Computed values

| Formula | Functional | Conventional cell volume [Å³] | Number of formula units Z |
|---|---|---|---|
| wurtzite InP | DFT-PBEsol | 101.5 | 2 |